We ran r²SCAN on hexagonal Pd5Ba [P6/mmm] and found that its Cp at room temperature is 151.8 J/(mol K), its specific heat capacity at room temperature is 0.227 J/(g K) and its electronic heat capacity is 3.6 J/(mol K).

When La5Ga2P [Pnma] is calculated with r²SCAN, the energy above the convex hull is 53 meV/atom, the E_coh is 4.37 eV/atom, the N(EF) is 0.73 per eV per atom, the γ_bare is 13.68 mJ/(mol K²) and the density ρ is 6.01 g/cm³.

When VZrS3Se [Cm] is calculated with PBEsol+DMFT, the electronic specific heat coefficient is 29.358 mJ/(mol K²).

We ran r²SCAN on tetragonal Pd12TiY3 [P4/mmm] and found that its energy above the convex hull is 3 meV/atom, its E_coh is 4.97 eV/atom, its N(EF) is 0.30 per eV per atom, its γ_bare is 11.4 mJ/(mol K²) and its density ρ is 9.98 g/cm³.

When hexagonal AlPt2Pa [P6_3/mmc] is calculated with r²SCAN, the energy above the convex hull is 0.0 meV/atom, the E_coh is 6.45 eV/atom, the N(EF) is 0.67 per eV per atom, the γ_bare is 6.32 mJ/(mol K²), the density ρ is 14.23 g/cm³ and the DFT+SOC formation energy is -1.139 eV/atom.

When monoclinic Pd2SrSb2 [P2_1/m] is calculated with r²SCAN, the energy above the convex hull is 0.0 meV/atom, the E_coh is 3.85 eV/atom, the N(EF) is 0.41 per eV per atom, the γ_bare is 4.80 mJ/(mol K²), the density ρ is 7.69 g/cm³ and the DFT+SOC formation energy is -0.823 eV/atom. In the lab, Pd2SrSb2 (CaBe2Ge2 type, P4/nmm) shows a Sommerfeld coefficient of 13.1 mJ/(mol K²) (polycrystal, low-Tc (1.4 K) superconducting phase, minor impurity phase present, specific heat).

We ran r²SCAN on Sr2NiAgSn4 [Amm2] and found that its energy above the convex hull is 11 meV/atom, its E_coh is 3.51 eV/atom, its N(EF) is 0.40 per eV per atom, its γ_bare is 7.52 mJ/(mol K²), its density ρ is 6.50 g/cm³ and its DFT+SOC formation energy is -0.487 eV/atom.

When monoclinic Al2GaSb3 [Cc] is calculated with r²SCAN+rVV10, the heat capacity at constant volume (50 K) is 48.0 J/(mol K), the heat capacity at constant volume (100 K) is 88.8 J/(mol K), the heat capacity at constant volume (200 K) is 126.0 J/(mol K), the heat capacity at constant volume (298 K) is 138.0 J/(mol K), the heat capacity at constant volume (600 K) is 146.4 J/(mol K) and the heat capacity at constant volume (1000 K) is 148.8 J/(mol K).

When IrNi [I41/amd] is calculated with PBEsol+DMFT, the electronic specific heat coefficient is 6.474 mJ/(mol K²).

When GaTi4N3 [P63/mmc] is calculated with r²SCAN, the S_vib at 50 K is 4.8 J/(mol K), the S_vib at 100 K is 25.6 J/(mol K), the S_vib at 200 K is 84.0 J/(mol K), the S_vib at 298 K is 137.6 J/(mol K), the S_vib at 600 K is 256.8 J/(mol K) and the S_vib at 1000 K is 354.4 J/(mol K).

When tetragonal HfCo2Si2 [I4/mmm] is calculated with GGA-PBEsol, the softest optical mode frequency at q = 0 (negative if unstable) is 142.8 cm^-1, the linear CTE α_avg (300 K) is 7.604 ppm/°C, the Grüneisen γ(300 K) is 1.710, the heat capacity at room temperature under constant pressure is 108.85 J/(mol K) and the 298.15 K entropy is 122.00 J/(mol K).

When cubic ordered Zn2In0.5Ga0.5 [F-43m] is calculated with r²SCAN, the energy above the convex hull is 120 meV/atom, the E_coh is 1.74 eV/atom, the N(EF) is 0.32 per eV per atom, the γ_bare is 2.28 mJ/(mol K²) and the density ρ is 7.24 g/cm³.